With PET-MAD-S 1.6 (machine-learned potential), we obtain for the magnesium zinc selenide MgZn2Se3 (#186) an elastic modulus C44 of 19.00 GPa, a Poisson's ratio (Hill) of 0.312, a polycrystalline longitudinal elastic wave velocity v_l of 4.376 km/s, a transverse acoustic velocity v_T in polycrystalline form of 2.287 km/s and a Debye temperature derived from elastic moduli of 264.3 K.